Simulation summary

Ti<sub>3</sub>In/a-HfSiO<sub>4</sub> gate stack by r²SCAN (remark: a learned potential made the glass; this method failed a lab check: effective work function on HfO₂) -> effective work function 4.021 eV
Al<sub>3</sub>Ca/a-HfSiO<sub>4</sub> gate stack by r²SCAN (remark: a learned potential made the glass; this method failed a lab check: effective work function on HfO₂) -> effective work function 3.58 eV
CrTi/a-HfO<sub>2</sub> gate stack by r²SCAN (remark: a learned potential made the glass; this method failed a lab check: effective work function on HfO₂) -> effective work function 3.62 eV
WY on amorphous HfO2 by r²SCAN (remark: a learned potential made the glass; this method failed a lab check: effective work function on HfO₂) -> effective work function 3.368 eV
crystalline ScZrN2 on amorphous Al2O3 with 2 O/nm² between them by r²SCAN (remark: a learned potential made the glass; this method failed its lab check) -> effective work function 4.296 eV
crystalline AlW/a-Al<sub>2</sub>O<sub>3</sub> gate stack, with 4.5 interfacial O atoms per nm² by r²SCAN (remark: a learned potential made the glass; this method failed its lab check) -> effective work function 4.110 eV
PdPt/a-ZrO<sub>2</sub> gate stack by r²SCAN (remark: a learned potential made the glass; this method failed a lab check: effective work function on HfO₂) -> effective work function 5.00 eV
ZnSi/a-HfO<sub>2</sub> gate stack by r²SCAN (remark: a learned potential made the glass; this method failed a lab check: effective work function on HfO₂) -> effective work function 3.726 eV
crystalline YZrN<sub>2</sub>/a-Al<sub>2</sub>O<sub>3</sub> gate stack, with 2 interfacial O atoms per nm² by r²SCAN (remark: a learned potential made the glass; this method failed its lab check) -> effective work function 4.014 eV
crystalline Ru3W on amorphous ZrO2 with 4.5 O/nm² between them by r²SCAN (remark: a learned potential made the glass; this method failed its lab check) -> effective work function 4.550 eV
crystalline W<sub>3</sub>VC<sub>4</sub>/a-HfO<sub>2</sub> gate stack, with 2 interfacial O atoms per nm² by r²SCAN (remark: a learned potential made the glass; this method failed its lab check) -> effective work function 4.833 eV
largely disordered RuSc/a-ZrO<sub>2</sub> gate stack, with 4.5 interfacial O atoms per nm² by r²SCAN (remark: a learned potential made the glass; this method failed its lab check) -> effective work function 3.522 eV
largely disordered AuCa on amorphous HfSiO4 with 2 O/nm² between them by r²SCAN (remark: a learned potential made the glass; this method failed its lab check) -> effective work function 3.561 eV
crystalline MgTa/a-Al<sub>2</sub>O<sub>3</sub> gate stack, with 7 interfacial O atoms per nm² by r²SCAN (remark: a learned potential made the glass; this method failed its lab check) -> effective work function 3.373 eV
Ir/a-ZrO<sub>2</sub> gate stack by r²SCAN (remark: a learned potential made the glass; this method failed a lab check: effective work function on HfO₂) -> effective work function 4.80 eV
Pt<sub>3</sub>Nb/a-Al<sub>2</sub>O<sub>3</sub> gate stack by r²SCAN (remark: a learned potential made the glass; this method failed a lab check: effective work function on HfO₂) -> effective work function 4.902 eV
largely disordered PbTi/a-ZrO<sub>2</sub> gate stack, with 2 interfacial O atoms per nm² by r²SCAN (remark: a learned potential made the glass; this method failed its lab check) -> effective work function 3.729 eV
Cd3Zr on amorphous SiO2 by r²SCAN (remark: a learned potential made the glass) -> effective work function 3.614 eV, work function of the parted electrode 3.760 eV, unrelaxed work of separation 0.283 J/m²
PtRu/a-SiO<sub>2</sub> gate stack by r²SCAN (remark: a learned potential made the glass) -> effective work function 4.918 eV, work function of the parted electrode 5.157 eV, unrelaxed work of separation 0.441 J/m²
BaPt/a-SiO<sub>2</sub> gate stack by r²SCAN (remark: a learned potential made the glass) -> effective work function 2.86 eV, work function of the parted electrode 2.25 eV, unrelaxed work of separation 1.44 J/m²